DFT-r2SCAN predicts that NiCo₃Sc₄ (space group P4/mmm) has a site moments (Sc) of -0.30 μB and a site moments (Ni) of 0.48 μB.